At the DFT-r2SCAN level, RhPd12Pt3 (space group P4/mmm) shows a formation energy of 0.00 eV/atom.

According to BLYP+D3(BJ), calcium zinc phosphide (CaZnP) (space group C2/m) has a formation energy of -0.94 eV/atom.

At the DFT-r2SCAN level, Mg2RhAu intermetallic (space group P4/mmm) shows a formation energy of -0.58 eV/atom.

According to r2SCAN+U, O3-NaCrO2 (space group R-3m) has a formation energy of -2.27 eV/atom. Experimentally, it has a formation enthalpy of -875.3 kJ/mol, or -2.268 eV/atom (298 K).

According to r2SCAN+rVV10, iron thorium bromide (FeThBr) (space group P-3m1) has a formation energy of -0.84 eV/atom.

At the LAK level, lutetium cobalt carbide (LuCoC2) (space group Amm2) shows a formation energy of -0.17 eV/atom.

According to vdW-DF2, Sn2SSe3 (space group P-1) (remark: doubtful: it includes the strain energy of another functional's geometry) has a formation energy of -0.21 eV/atom.

At the DFT-r2SCAN level, Ga4B2As5Sb (space group P3m1) shows a formation energy of -0.07 eV/atom.

At the r2SCAN+D4 level, WOS (space group R3m) shows a formation energy of -1.40 eV/atom.

At the DFT-r2SCAN level, rubidium erbium beryllium fluoride (RbErBeF6) (space group P2_1/m) shows a formation energy of -3.92 eV/atom.

According to PET-OMat-S (machine-learned potential), Mn4CuAl5 intermetallic (space group P4/mmm) has a formation energy of -0.29 eV/atom.

According to rVV10, VHf2S3Se3 (space group P3m1) has a formation energy of -1.25 eV/atom.

According to DFT-r2SCAN, Nb2Mn3Sn (space group P63/mmc) has a formation energy of -0.08 eV/atom.

According to rSCAN, ZnHg3Te4 (space group R3m) (remark: doubtful: it includes the strain energy of another functional's geometry) has a formation energy of -0.27 eV/atom.

According to DFT-r2SCAN, holmium aluminum oxide (Ho3Al5O12) (space group Ia-3d) has a formation energy of -3.61 eV/atom.

At the DFT-PBEsol level, Nb2Mo2CN2 (space group Imm2) shows a formation energy of -0.64 eV/atom.

At the DFT-r2SCAN level, LaCuSnS3 (space group P21/m) shows a formation energy of -1.17 eV/atom.

According to DFT-r2SCAN, tantalum niobium antimonide (TaNb12Sb3) (space group Pmmm) has a formation energy of -0.28 eV/atom.

According to r2SCAN+rVV10, lanthanum cobalt nitride (La2CoN2) (space group I4/mmm) has a formation energy of -1.22 eV/atom.

According to DFT-r2SCAN, Gd2Cr2C3 (space group C2/m) has a formation energy of -0.28 eV/atom.

At the r2SCAN+U level, copper mercury platinum oxide (CuHgPtO4) (space group Imma) shows a formation energy of -0.69 eV/atom.

At the r2SCAN+rVV10 level, barium gold oxide (Ba6AuO2) (space group C2/c) shows a formation energy of -1.38 eV/atom.

According to r2SCAN+rVV10, GaAl4Sb5 (space group Imm2) has a formation energy of -0.23 eV/atom.

At the DFT-r2SCAN level, calcium iridium silicide (Ca3Ir2Si4) (space group C2/m) shows a formation energy of -0.77 eV/atom.